Simulation summary

WH₂ in P6₃mc / DFT (r2SCAN) / unit cell volume 41.82 Å³ / number of atoms in the cell 6